Computed values

AuPt₄Fe (No. 123) / DFT-r2SCAN / interband ε2 averaged over 800–2500 nm: 47
K₂S₂O₅ (No. 11), neutral K vacancy (site 2 of 2), 36-atom supercell / r²SCAN+D4 / total magnetic moment per cell: 1 μ_B / maximum local spin moment: 0.062 μ_B
SnZrHfS₆ (No. 8) / rVV10 / enthalpy of formation: -1.3 eV/atom
C₁₄H₁₄O₃ (No. 4) / r²SCAN+rVV10 / b-axis electron effective mass: 3.3 m₀ / electron effective mass at 24° from the a axis: 42 m₀
SiC (silicon carbide) (No. 8), (010) slab, 7.4 Å thick film / WC / DOS near EF (about ±0.2 eV): 0.365 states/eV per atom
In₂AlCo₅ (No. 139) / DFT-r2SCAN / enthalpy of formation: 0.1 eV/atom
Sc₅As₂Se₂ (No. 64) / DFT-r2SCAN / stiffness matrix element C44: 53.3 GPa / stiffness matrix element C55: 44.8 GPa / stiffness matrix element C66: 19.4 GPa
SrNi5Si3 (Cmcm) / DFT-r2SCAN / enthalpy of formation: -0.6 eV/atom